Simulation summary

HSE06 with 10% exact exchange gives MoSi2-type OsAl2 (share: 10) an E_g (HSE06, α = 10%) of 0.56 eV.